Simulation summary

According to r2SCAN+U, Mn3SiO8 in P2, No. 3 has a bulk elastic modulus of 253 GPa.
According to DFT-PBEsol, VTiSi4 in F222, No. 22 has a bulk elastic modulus of 169 GPa.
At the r2SCAN+rVV10 level, PdPtSe2 in Pmna, No. 53 shows a bulk elastic modulus of 107 GPa.
According to DFT-PBEsol, BaAl4 in Fmmm, No. 69 has a bulk elastic modulus of 55 GPa.
At the DFT-r2SCAN level, Mn2Ni2IrGa5 in P4/mmm, No. 123 shows a bulk elastic modulus of 133 GPa.
Experimentally, C (cubic, Fd-3m) at ambient pressure has a bulk modulus of 442 GPa (298 K). According to DFT-PBE, cubic diamond (carbon) (at 4 GPa) has a bulk elastic modulus of 448 GPa.
According to DFT-PBEsol, potassium dichloroargentate in P4/mmm, No. 123 has a bulk elastic modulus of 32 GPa.
According to PET-OMAD-S (machine-learned potential), Cu2ICl in P-4m2 has a bulk elastic modulus of 54 GPa.
At the DFT-PBEsol level, Sr3CaS4 in Pm-3m, No. 221 shows a bulk elastic modulus of 55 GPa.
As measured, Au (Fm-3m) has a bulk modulus of 180 GPa (fcc). At the DFT-PBEsol level, gold (remark: doubtful) shows a bulk elastic modulus of 175 GPa.
According to DFT-PBEsol, Ru4Al3Si in Im-3m, No. 229 has a bulk elastic modulus of 238 GPa.
At the r2SCAN+rVV10 level, BaSrBe2O(BO3)2 in P312, No. 149 shows a bulk elastic modulus of 120 GPa.